r²SCAN+rVV10 gives InPt$_{3}$As$_{5}$ [#14] a total magnetic moment per atom of 0.00 μB per atom.
r²SCAN+rVV10 gives 1T-Gd$_{2}$CCl$_{2}$ [#164] a total magnetic moment per atom of 0.00 μB per atom.
r²SCAN predicts that AlFe$_{5}$Mn$_{2}$B$_{2}$ [#127] has a total magnetic moment per atom of 0.30 μB per atom.
r²SCAN+rVV10 gives triclinic CoGaSb2 [P1, No. 1] (remark: the magnetic order is undecided) a total magnetic moment per atom of 0.01 μB per atom.
r²SCAN gives Ni$_{7}$HfAs$_{2}$ [#139] a total magnetic moment per atom of 0.08 μB per atom.
r²SCAN predicts that Cu$_{3}$CaBa$_{2}$F$_{14}$ [#15] has a total magnetic moment per atom of 0.00 μB per atom.
HSEsol predicts that GeTeO$_{5}$ [#15] has a total magnetic moment per atom of 0.00 μB per atom.
r²SCAN predicts that La12GeSi6 [Im-3] has a total magnetic moment per atom of 0.00 μB per atom.
r²SCAN predicts that AlB2-type TaB$_{2}$ has a total magnetic moment per atom of 0.00 μB per atom.
r²SCAN predicts that Ni$_{3}$Si$_{2}$ [#63] has a total magnetic moment per atom of 0.00 μB per atom.
PBEsol predicts that Rh$_{2}$CrCa [#123] (at 6 GPa) has a total magnetic moment per atom of 0.50 μB per atom.
r²SCAN+U predicts that UBe$_{2}$RbCl$_{8}$ [#148] has a total magnetic moment per atom of 0.25 μB per atom.
r²SCAN gives MnSe [#194] (AFM ↑↓↑↓) (remark: doubtful: it relaxed to a cell whose proportions differ from the given one's by over 8%) a total magnetic moment per atom of 0.00 μB per atom.
r²SCAN gives Pt$_{12}$Rh$_{3}$Cr [#123] a total magnetic moment per atom of 0.14 μB per atom.
PBEsol predicts that TiMnFeGa [P-43m] has a total magnetic moment per atom of 0.48 μB per atom.
HSE06 gives Mg$_{6}$SiO$_{8}$ [#225] a total magnetic moment per atom of 0.00 μB per atom.
N12-SX gives FeAuF6 [R-3] (+1.6% biaxial strain in the (10-10) plane, other dimensions held) a total magnetic moment per atom of 0.38 μB per atom.
r²SCAN gives Ga$_{2}$Ca$_{5}$As [#140] a total magnetic moment per atom of 0.10 μB per atom.
r²SCAN+rVV10 gives WTaAlO$_{7}$ [#9] a total magnetic moment per atom of 0.00 μB per atom.
r²SCAN predicts that RaCN$_{2}$ [#140] has a total magnetic moment per atom of 0.00 μB per atom.
LDA predicts that Cu$_{2}$LiF$_{4}$ [#227] has a total magnetic moment per atom of 0.14 μB per atom.
r²SCAN predicts that La12GeSi5 [Immm] has a total magnetic moment per atom of 0.00 μB per atom.
r²SCAN predicts that the (001) surface of PuAs [Fm-3m] (11.5 Å film) has a total magnetic moment per atom of 2.50 μB per atom.
PBEsol predicts that a (11$\bar{2}$0)-oriented GaMn$_{4}$C$_{2}$As surface [#187] (thickness t = 7.3 Å) has a total magnetic moment per atom of 0.94 μB per atom.